We ran r2SCAN on tetragonal Pd9VHf2 in P4/mmm and found that its absolute local spin moment on V including SOC is 1.86 Bohr magnetons and its spin contribution to the total magnetic moment with SOC is 1.80 μB per formula unit. We ran r2SCAN on tetragonal Ir3VLa2Ge4 in P-4m2 and found that its absolute local spin moment on V including SOC is 2.11 Bohr magnetons. When triclinic CuPbCa2F8 in P-1 is calculated with r2SCAN+U, the absolute local spin moment on Cu including SOC is 0.79 Bohr magnetons and the spin contribution to the total magnetic moment with SOC is 1.00 μB per formula unit. We ran r2SCAN on orthorhombic ZnPtNi4 in Cmmm and found that its absolute local spin moment on Ni including SOC is 0.71 Bohr magnetons and its spin contribution to the total magnetic moment with SOC is 2.63 μB per formula unit. When TlCeIn2I6 in R3 is calculated with r2SCAN+U, the absolute local spin moment on Ce including SOC is 1.02 Bohr magnetons and the spin contribution to the total magnetic moment with SOC is 0.99 μB per formula unit. We ran r2SCAN on orthorhombic Pt2NiCo5 in Pbam and found that its absolute local spin moment on Co including SOC is 2.10 Bohr magnetons, its absolute local spin moment on Ni including SOC is 0.87 Bohr magnetons, its absolute local spin moment on Pt including SOC is 0.34 Bohr magnetons and its spin contribution to the total magnetic moment with SOC is 11.32 μB per formula unit. When cubic IrRhVMg in F-43m is calculated with r2SCAN, the absolute local spin moment on V including SOC is 0.82 Bohr magnetons, the absolute local spin moment on Rh including SOC is 0.21 Bohr magnetons and the spin contribution to the total magnetic moment with SOC is 1.00 μB per formula unit. When MnPt7 in Fm-3m is calculated with r2SCAN, the absolute local spin moment on Mn including SOC is 4.18 Bohr magnetons. When orthorhombic Cr2TaB4 in Immm is calculated with r2SCAN, the absolute local spin moment on Cr including SOC is 1.64 Bohr magnetons.